DFT-PBEsol gives HgZnSe2 (space group R3m) an elastic constant C44 of 17.76 GPa, a Poisson's ratio (Hill average) of 0.346, a longitudinal speed of sound in a polycrystal of 3.450 km/s, a transverse speed of sound in a polycrystal of 1.673 km/s and an elastic Debye temperature of 190.0 K.

AM05 predicts that ScSe (space group Fm-3m, No. 225) (on the lattice of ScS) has an elastic constant C44 of 24.78 GPa and a Poisson's ratio (Hill average) of 0.326.

PET-OMat-S (machine-learned potential) gives Ru2RhAg (space group P3m1, No. 156) an elastic constant C44 of 60.60 GPa, a Poisson's ratio (Hill average) of 0.296, a longitudinal speed of sound in a polycrystal of 5.253 km/s, a transverse speed of sound in a polycrystal of 2.825 km/s and an elastic Debye temperature of 382.6 K.

DFT-PBEsol predicts that HfSiC2 (space group P-4m2, No. 115) (+2% biaxial strain in the (001) plane) has an elastic constant C44 of 32.90 GPa, an energy relative to the unstrained cell of 7.733 meV/atom, a mean in-plane stress, positive in tension of 4.684 GPa, a Poisson's ratio (Hill average) of 0.370, a longitudinal speed of sound in a polycrystal of 5.540 km/s and a transverse speed of sound in a polycrystal of 2.516 km/s.